DFT-PBEsol run on NaLiSn2Br6 in R3 finished: θD from the mean sound velocity = 119.8 K
DFT-PBEsol run on calcium lanthanum niobium oxide (Ca2LaNbO6) in #146 finished: θD from the mean sound velocity = 441.1 K
DFT-PBEsol run on Ta2MoCo intermetallic in #123 finished: θD from the mean sound velocity = 319.3 K
PET-OMat-S (machine-learned potential) run on Cu2SnBi intermetallic in #164, P-3m1 chemical order, 25% hetero-pairs finished: θD from the mean sound velocity = 192.9 K
DFT-PBEsol run on K2SCl6 in #12 finished: θD from the mean sound velocity = 212.5 K
DFT-r2SCAN run on TiTaFeCo in F-43m finished: θD from the mean sound velocity = 399.6 K
DFT-PBEsol run on ScBi2O4Cl in P4/mmm finished: θD from the mean sound velocity = 318.2 K
DFT-r2SCAN run on scandium yttrium selenide (ScYSe3) in #11, at the lattice parameters of ScBiSe3 finished: θD from the mean sound velocity = 229.2 K